Simulation summary

r2SCAN+rVV10 gives Be8 Hg30 Pb1 Se40 Tc1 (P1, No. 1) a cell volume V (Z = 1) of 2085 Å³ and a volume per atom of 26.06 Å³.

PET-OMat-S (machine-learned potential) predicts that Cu1 Ru1 (Cmmm, No. 65) has a cell volume V (Z = 2) of 53.12 Å³ and a volume per atom of 13.28 Å³.

r2SCAN predicts that Nb1 Ni4 Pb1 (P4/nmm, No. 129) has a unit cell volume (12 atoms) of 183.4 Å³.

r2SCAN predicts that Pt10CuNi (Imm2) (remark: doubtful) has a conventional cell volume of 356.2 Å³ and a number of formula units Z of 2.